DFT results

AgSnCrSe3 (Cmcm); GGA-PBEsol; cell volume V 543.6 Å³; number of atoms in the cell 24; volume per atom 22.65 Å³
Fe(NO3)3·5H2O (P-1); r2SCAN+U+rVV10; volume of the unit cell 501.2 Å³; number of formula units Z 2
Mo2WSe6 (C2/m); r2SCAN+rVV10; conventional cell volume (18 atoms) 391.2 Å³
Hf2MoPb (P4/mmm); OFR2; conventional cell volume (4 atoms) 79.76 Å³
La4ZnIn2 (R-3m); r²SCAN; unit cell volume (hexagonal axes, Z = 3) 695.5 Å³
Ba8SbAs3H4 (I4mm); HSE06; unit cell volume (32 atoms) 944.5 Å³
SrTa2O6 (C2/m); r2SCAN+rVV10; unit cell volume 261.2 Å³; number of formula units Z 2; volume per atom 14.51 Å³
TlAs4O6I (P6/mmm); r2SCAN+rVV10; unit cell volume (Z = 1) 221.2 Å³; volume per atom 18.43 Å³